First-principles data

Compound, Symmetry, System, Method, Result
I41/amd TiO2(101) on P-3m1 HfS2(0001), -, -, r2SCAN+rVV10, work of separation 0.268 J/m2; shortest interfacial contact distance 2.83 Å; interface dipole 0.0534 eV
Ca3 Pd1 Sr1, "Pm, #6", -, r2SCAN, Ca–Pd nearest-neighbor distance 2.92 Å; Sr–Pd nearest-neighbor distance 3.11 Å; first-neighbor distance r(Ca–Ca) 3.62 Å
As3 Sr2 Zn2, "C2/m, #12", "(010) surface, terminated by As3 Sr2 Zn2 over As3 Sr2 Zn2, from the bulk band edges", r2SCAN, CBM depth below vacuum 2.94 eV
Hf1 Rb2 Se6 Y2, "C2/m, #12", -, r2SCAN+rVV10, mean Bader effective charge Q_B of Rb 0.81 e; mean Bader effective charge Q_B of Y 1.96 e; mean Bader effective charge Q_B of Hf 2.15 e; mean Bader effective charge Q_B of Se -1.28 e
BiGaS3, Ama2, -, r2SCAN with spin–orbit coupling, Seebeck coefficient at zero doping and T = 900 K -268 μV/K
Sc2MnC3, Pbam, -, r2SCAN, Bader volume averaged over Sc sites 9.4 Å3; Bader volume averaged over Mn sites 9.9 Å3; Bader volume averaged over C sites 12.8 Å3
Zn17 Zr3, "Im-3, #204", -, r2SCAN, magnetic moment 0.00 μ_B/atom
Ca1 Ga3 La1 O7, "Cmm2, #35", -, r2SCAN, V/N 13.9 A^3/atom